DFT results

We ran r2SCAN shifted to the HSE06 gap + spin-orbit coupling on CsAgH2I4 (I222) and found that its refractive index in the long-wavelength limit is 2.00, its ε∞ is 3.98, its 589 nm refractive index is 2.08, its long-wavelength birefringence is 0.291, its birefringence at 589 nm is 0.347 and its constringence is 16.
When Rb2FeCrF6 (I4/mmm) is calculated with r2SCAN+U shifted to the HSE06 gap, the refractive index in the long-wavelength limit is 1.51, the ε∞ is 2.28, the 589 nm refractive index is 1.52, the long-wavelength birefringence is 0.018, the birefringence at 589 nm is 0.022 and the constringence is 72.
We ran r2SCAN+U+rVV10 shifted to the HSE06 gap on WHBr6 (P-1) and found that its refractive index in the long-wavelength limit is 2.51, its ε∞ is 6.30, its 589 nm refractive index is 2.53, its long-wavelength birefringence is 0.528, its birefringence at 589 nm is 0.292 and its direct absorption edge (α = 1 μm⁻¹) is 1.26 eV.
When Sr2CaCl6 (P4_2/mnm) is calculated with r2SCAN+rVV10 shifted to the HSE06 gap, the refractive index in the long-wavelength limit is 1.62, the ε∞ is 2.63, the 589 nm refractive index is 1.64, the long-wavelength birefringence is 0.024, the birefringence at 589 nm is 0.025 and the constringence is 47.